First-principles data

* Ba3MnSn2O9 (P-3m1), at 600 K: r2SCAN+U frequency ω at which the normalized cumulative κL of 100 nm grains reaches 50% 80 cm⁻¹, frequency ω at which the normalized cumulative κL of 100 nm grains reaches 90% 244 cm⁻¹
* Sc3Hf2TaN6 (C2/m, #12): DFT (r2SCAN) T_lum (film thickness 10 nm) 75 %, spectral width of the indefinite-permittivity range 0.00 eV, mean imaginary part of the interband dielectric function from 800 to 2500 nm 28